Computed values

the interface of Pd(001) on GaN(0001) was studied in r²SCAN (remark: the cell has a built-in field; an idealized interface; this method failed its lab check on Si and Ge), where its electron barrier equals 1.34 eV and its hole barrier equals 1.01 eV.
Within r²SCAN, a-La0.7Si0.3O1.41N0.16 on GaN (remark: a learned potential made the glass) is found to have an insulator density of 5.314 g/cm³ and an insulator's optical permittivity of 3.799.
Within r2SCAN+SOC, BaSr3Cl8 [Pm-3m, No. 221] is found to have a conduction spin splitting of 0.00 meV and a conduction spin splitting coefficient α of 0.00 eV Å.
Sr2AuZn4Sn3 [P-4m2, No. 115] was studied in r²SCAN, where its reflectance (450 nm) equals 56 %, its reflectance (550 nm) equals 55 %, its reflectance (633 nm) equals 52 % and its reflectance (650 nm) equals 50 %.
Within r²SCAN, Y3Si6N11 [P4bm, No. 100] is found to have a strongest Raman line of 209 cm-1, a strongest Raman line percent of area of 26, a strongest Raman line efficiency of 120 ×10⁻⁹ per cm per sr, a total Raman efficiency of 440 ×10⁻⁹ per cm per sr and a mean electronic permittivity of 4.83.
Within PBEsol, Hf2Au3Cu [P4mm, No. 99] is found to have a density of states within about 0.2 eV of the Fermi level of 0.490 states/eV per atom, a Drude plasma energy (mean over directions) of 2.429 eV, a Drude plasma energy (in the basal plane) of 2.630 eV, a Drude plasma energy (along c) of 1.964 eV, a resistivity times mean free path, ρλ (mean over directions) of 27.36 10⁻¹⁶ Ω m² and a resistivity times mean free path, ρλ (in the basal plane) of 22.65 10⁻¹⁶ Ω m².
Conduction electrons in Ca7H12Cl2 [P-6, No. 174] was studied in r2SCAN+SOC, where its Seebeck coefficient at 300 K (doping 1e+18 per cm³) equals -721 μV/K, its Seebeck coefficient at 300 K (doping 1e+19 per cm³) equals -523 μV/K, its Seebeck coefficient at 300 K (doping 1e+20 per cm³) equals -327 μV/K and its Seebeck coefficient at 300 K (doping 1e+21 per cm³) equals -147 μV/K.
Y2PdAg6 [C2/m, No. 12] was studied in r²SCAN, where its permittivity at 633 nm (ε1) equals -5.9 and its permittivity at 633 nm (ε2) equals 13.
a 1T-PtTe2(0001)/rhombohedral PtTe(0001) stack was studied in r2SCAN+rVV10, where its work of separation equals 0.642 J/m², its shortest distance across equals 3.51 Å and its contact potential equals -0.337 eV.
Within r2SCAN+rVV10, Rb2SbBr6 [Fm-3m] is found to have a bulk modulus of 18 GPa.
Sn3GeO8 [Immm, No. 71] was studied in r2SCAN-L, where its calculated smallest direct gap equals 1.322 eV.
Conduction electrons in SrBiO2(NO3) [Cm, No. 8] was studied in HSE06+SOC, where its highest power factor over relaxation time (300 K) equals 5.8 ×10¹⁰ W/(m K² s), its highest power factor over relaxation time (600 K) equals 11 ×10¹⁰ W/(m K² s) and its highest power factor over relaxation time (900 K) equals 11 ×10¹⁰ W/(m K² s).
Within r²SCAN, indium metal (In) [R-3m, No. 166] is found to have a colour CIELAB (L*) of 97, a colour CIELAB (a*) of 0.00, a colour CIELAB (b*) of 0.00 and a colour CIELAB (C*) of 0.00.
BaNi2Si [Pmmn, No. 59] was studied in HSE12, where its lowest optical phonon at the zone centre (negative if imaginary) equals 49.11 cm⁻¹.
Ba2CrO4 [P21/c] was studied in r2SCAN+U, where its Curie Weiss temperature equals -1.9 K.
BaGa2B2O7 [Cmcm, No. 63] (absolute temperature 600 K) was studied in r²SCAN, where its lattice thermal conductivity within one 100 nm grain (a) equals 1.6 W/(m K), its lattice thermal conductivity within one 100 nm grain (b) equals 1.8 W/(m K) and its lattice thermal conductivity within one 100 nm grain (c) equals 2.0 W/(m K).